{"formula": "tetragonal LaRhGe", "sg": "I41md, tetragonal", "xc": "r2SCAN meta-GGA", "volume of the unit cell (12 atoms) [Å³]": 271.6}
{"formula": "tetragonal CuSiP2", "sg": "P-4m2, tetragonal", "xc": "r²SCAN-L", "volume of the unit cell (4 atoms) [Å³]": 70.53}
{"formula": "hexagonal TiC", "sg": "P63/mmc, hexagonal", "xc": "r2SCAN meta-GGA", "volume of the unit cell [Å³]": 124.1, "number of atoms in the cell": 12}
{"formula": "tetragonal Y2Pt4AlSi3", "sg": "P-4m2, tetragonal", "xc": "r2SCAN meta-GGA", "volume of the unit cell [Å³]": 173.7, "number of formula units Z": 1}